Ni2B in I4/mcm by PBEsol+DMFT at 600 K with a fixed double counting → magnetic ions' share of the states at the poorer edge of the gap by DMFT, taken as 0 if there is no gap or a wide band sets it 0.0 %
HfTaNbN3 in I4mm by DFT-r2SCAN → density of states within about 0.2 eV of the Fermi level 0.319 states/eV per atom, Drude plasma energy (mean over directions) 7.590 eV, Drude plasma energy (in the basal plane) 9.242 eV, Drude plasma energy (along c) 1.408 eV, resistivity times mean free path, ρλ (mean over directions) 8.296 10⁻¹⁶ Ω m², resistivity times mean free path, ρλ (in the basal plane) 5.603 10⁻¹⁶ Ω m²
CaSiP₂ in I-42d, #122 by r2SCAN+rVV10 → magnetic moment 0.00 μB/atom
SrGa₂Sn₄ in Amm2, #38 by DFT-HSE06 → calculated band gap 0.00 eV
Ba₃HfRe₂O₉ in P4/mmm, #123, species: O2 by DFT-r2SCAN → energy to give off O2 5.47 eV per molecule, mass that the first step gives off as O2 1.4 %
WS2 with 25% MoS2, doped with 10^17.5 cm⁻³ Ti, grown at 1025 °C with anion share 1 by VASP (PBEsol) → acceptor level 0.238 eV, supersaturation -0.508 eV
Sn(BF₄)F in P-1, #2 by DFT-r2SCAN → density 3.80 g/cm³, energy above competing phases -6 meV/atom, cohesive energy 4.78 eV/atom
BaCu₂P₂ in I4/mmm, #139, wavelength: 800, thickness: 10 by PBEsol, from the optical spectrum → plasma energy of the free electrons 4.62 eV